Task: estimate the r²SCAN result for GaInO2 (I-4m2).
Answer: cell volume V 123.2 Å³ and number of formula units Z 2

Task: estimate the r²SCAN result for Ir5MnMg2B2 (P4/mbm).
Answer: cell volume V 258.2 Å³, number of atoms in the cell 20 and volume per atom 12.91 Å³

Task: estimate the r²SCAN result for InAuNb4Ta2 (Pmma).
Answer: cell volume V 294.7 Å³ and number of atoms in the cell 16

Task: estimate the r²SCAN result for ordered NaTa0.5Nb0.5S2 (P-6m2).
Answer: cell volume V 141.5 Å³ and number of atoms in the cell 8